Computed values

Calculations on murdochite-type Mg6MnO8 with PBEsol+U yield a high-frequency dielectric constant of 3.66, a phonon contribution to the static permittivity of 5.59, a RI of 1.91, an optical anisotropy Δn of 0.000, a normal-incidence reflectance below the band gap of 0.098 and a clamped-ion polarisability of 16.5 Å³ per formula unit.
With DFT-r2SCAN, we obtain for NTP (R-3c) a high-frequency dielectric constant of 3.52, a phonon contribution to the static permittivity of 10.1, a RI of 1.88, an optical anisotropy Δn of 0.015, a normal-incidence reflectance below the band gap of 0.093 and a clamped-ion polarisability of 24.9 Å³ per formula unit.
Calculations on Cs3Fe2S4 (Pnma) with r²SCAN+rVV10 and HSE06 yield a high-frequency dielectric constant of 4.83, a phonon contribution to the static permittivity of 4.31, a RI of 2.20, an optical anisotropy Δn of 0.665, a normal-incidence reflectance below the band gap of 0.140 and a clamped-ion polarisability of 35.6 Å³ per formula unit.
With DFT-HSE06, we obtain for zirconyl sulphate (Pnma) a high-frequency dielectric constant of 2.71, a RI of 1.65, an optical anisotropy Δn of 0.080, a normal-incidence reflectance below the band gap of 0.060 and a clamped-ion polarisability of 9.80 Å³ per formula unit.
With r²SCANh, we obtain for Ga2Al2Sb3As (C2) a high-frequency dielectric constant of 11.03, a minimum optical phonon frequency at q = 0 of 71 cm-1 and a highest zone-centre vibrational frequency including the LO shift of 348 cm-1.
Calculations on lithium hexatitanate (C2/m) with DFT-r2SCAN yield a high-frequency dielectric constant of 4.65, a phonon contribution to the static permittivity of 24.7, a RI of 2.16, an optical anisotropy Δn of 0.257, a normal-incidence reflectance below the band gap of 0.134 and a clamped-ion polarisability of 34.1 Å³ per formula unit.
With DFT-HSE06, we obtain for MoO2Cl2·H2O (Pmn21) a high-frequency dielectric constant of 3.38, a RI of 1.84, an optical anisotropy Δn of 0.243, a normal-incidence reflectance below the band gap of 0.087 and a clamped-ion polarisability of 12.7 Å³ per formula unit.
With DFT-HSE06, we obtain for K2Cu3(SeO3)4 (P-1) a high-frequency dielectric constant of 3.21, a RI of 1.79, an optical anisotropy Δn of 0.158, a normal-incidence reflectance below the band gap of 0.080 and a clamped-ion polarisability of 31.3 Å³ per formula unit.
With DFT-HSE06, we obtain for Ba2CaIn2O6 (I4/mmm) a high-frequency dielectric constant of 3.88, a RI of 1.97, an optical anisotropy Δn of 0.056, a normal-incidence reflectance below the band gap of 0.106 and a clamped-ion polarisability of 20.5 Å³ per formula unit.
With DFT-HSE06, we obtain for A-site-ordered perovskite GdCu3Fe4O12 a high-frequency dielectric constant of 7.74, a RI of 2.78, an optical anisotropy Δn of 0.000, a normal-incidence reflectance below the band gap of 0.222 and a clamped-ion polarisability of 33.2 Å³ per formula unit.
Calculations on double perovskite Ca2InOsO6 with DFT-HSE06 yield a high-frequency dielectric constant of 4.63, a RI of 2.15, an optical anisotropy Δn of 0.043, a normal-incidence reflectance below the band gap of 0.133 and a clamped-ion polarisability of 16.0 Å³ per formula unit.
With r²SCAN0, we obtain for SrTaF7 (P21/m) a high-frequency dielectric constant of 2.26, a minimum optical phonon frequency at q = 0 of 46 cm-1 and a highest zone-centre vibrational frequency including the LO shift of 685 cm-1.